Formula, Symmetry, Functional, Remark, Result
Y₄NiMn₃O₁₂ (yttrium nickel manganese oxide), #2, r2SCAN+U, -, net magnetisation per formula unit 13.0 μB
Lu₁₂CoTa₃O₂₈ (lutetium cobalt tantalum oxide), #5, PBE0, the magnetic order is undecided, total spin moment 2.00 μB per formula unit
Cd3BeTe4, P-43m, r2SCAN+rVV10, -, total spin moment 0.00 μB per formula unit
MgCoO₂ (magnesium cobalt oxide), #31, PBE+U, not the ground state, total magnetic moment 3.0 μB/formula unit
CdCu₅O₆ (cadmium copper oxide), #156, GGA-PBE, another spin order may be lower, net magnetic moment 1.87 μB/formula unit
LiEuGe2, Pnma, PBE+U, -, magnetic moment 0.00 μB per formula unit
Fe-Co compound FeCo₃, #123, r²SCAN, -, magnetic moment 8.6 μB per formula unit
Sr2CuAgF8, Fmmm, LDA, another spin order may be lower, magnetic moment per formula unit 0.98 μB